Calculated properties

r²SCAN predicts that MnNiSi (P-62m) has a plasma frequency of 2.83 eV, a rms Fermi velocity of 4.08 ×10⁵ m/s, a resistivity times mean free path of 29.1 ×10⁻¹⁶ Ω m², a lowest plasma frequency of 2.43 eV, a highest plasma frequency of 3.00 eV and a resistivity times mean free path along best axis of 28.3 ×10⁻¹⁶ Ω m².